When IrRu₂ZrB (space group P4/mmm, no. 123) is calculated with r²SCAN, the E above hull is 0.0 meV per atom, the crystal binding energy relative to isolated atoms is 6.95 eV atom⁻¹, the electronic density of states at the Fermi level N(EF) is 0.27 per eV per atom, the bare Sommerfeld coefficient is 3.20 mJ/(mol K²), the ρ_calc is 11.87 g/cm3 and the DFT+SOC formation energy is -0.626 eV atom⁻¹. When TiGdO₃ (space group P6₃/mmc, no. 194) is calculated with PBEsol+DMFT, the electronic heat capacity coefficient is 25.410 mJ/(mol K²). When Sc4Ag3In2 (space group C2/m) is calculated with r²SCAN, the E above hull is 80 meV per atom, the crystal binding energy relative to isolated atoms is 3.61 eV atom⁻¹, the electronic density of states at the Fermi level N(EF) is 0.57 per eV per atom, the bare Sommerfeld coefficient is 12.06 mJ/(mol K²) and the ρ_calc is 6.59 g/cm3. When MnAgF₆ (space group P1̄, no. 2) is calculated with r²SCAN+U, the entropy of lattice vibrations at 50 K is 20.8 J/(mol K), the entropy of lattice vibrations at 100 K is 59.2 J/(mol K), the entropy of lattice vibrations at 200 K is 133.6 J/(mol K), the entropy of lattice vibrations at 298 K is 193.6 J/(mol K), the entropy of lattice vibrations at 600 K is 318.4 J/(mol K) and the entropy of lattice vibrations at 1000 K is 416.8 J/(mol K).